DFT results

[r2SCAN meta-GGA] tetragonal CaZn6Si2 (calcium zinc silicide) (space group P4/mmm): interband ε2 at 3 eV = 23, interband ε2 at 5 eV = 4.5
[r2SCAN meta-GGA] tetragonal Ti-V-Zn compound Ti5VZn2 (space group I4/mmm): net magnetization = 0.26 Bohr magnetons per atom
[r2SCAN meta-GGA] LiGaW2O8 (space group P2/c): hole effective mass at 15° from the normal to the ab plane = 3.6 mₑ, mh at 15° to [100] = 6.6 mₑ, hole effective mass along the b axis = 7.0 mₑ
[r2SCAN meta-GGA] SrCoGa5 (space group P4/mmm): R at λ = 450 nm = 65 %, R at λ = 550 nm = 65 %, R at λ = 633 nm = 64 %, R at λ = 650 nm = 63 %
[DFT-LDA] tetragonal ScZrN2 (scandium zirconium nitride) (space group P4/mmm), (1 1 0)-oriented surface, film thickness 11.3 Å: electronic density of states near the Fermi level (within about 0.2 eV) = 0.291 states/eV per atom
[DFT-LDA] Zn2GaAl (space group C2/m), at 16 GPa (remark: without LO-TO splitting): highest-frequency Γ mode without LO–TO splitting = 336 cm^-1
[r2SCAN meta-GGA] tetragonal Ta-Ni-Sn compound TaNi6Sn (space group P4/mmm): principal component of the electric field gradient at the tantalum site = 2.56 ×10²¹ V/m², ηQ(Ta) = 0.00, absolute value of the nuclear quadrupole coupling constant of tantalum = 196 MHz, highest zero-field quadrupole resonance frequency of the Ta nuclei = 42.0 MHz, principal component of the electric field gradient at the tin site = 1.64 ×10²¹ V/m², ηQ(Sn) = 0.00
[r2SCAN+rVV10] I4/mcm Ta5Si3(110) on P3221 SiO2(01-11), fit 2: minimum distance across the interface d_min = 2.04 Å
[r2SCAN meta-GGA] monoclinic CuGeSiP3 (space group Cm), 600 K: lattice thermal conductivity κL of an individual 100 nm crystallite along the a axis = 4.8 W/(m K), κL ∥ b (within one 100 nm grain) = 7.8 W/(m K), κL along c in a single 100 nm grain = 4.5 W/(m K)
[r2SCAN meta-GGA] TiNi12 (space group I4/mmm): Drude plasma frequency = 3.73 eV, vF,rms = 2.19 ×10⁵ m/s, ρ0 × λ = 9.86 ×10⁻¹⁶ Ω m², smallest principal plasma frequency = 3.56 eV, ωp,max = 4.05 eV, best-axis ρλ = 8.19 ×10⁻¹⁶ Ω m²
[r2SCAN meta-GGA] tetragonal Pt-Au-Ga compound PtAuGa4 (space group P4/mmm): CIE L* = 81, a* value = 9, b* value = 10, metric chroma C*ab = 14
[r2SCAN+rVV10] tetragonal KMnSb (potassium manganese antimonide) (space group P4/nmm), 300 K: median heat-carrier speed in the least thermally conductive direction = 1.1 km/s, median lifetime of heat-carrying phonons along the direction of lowest thermal conductivity = 26 ps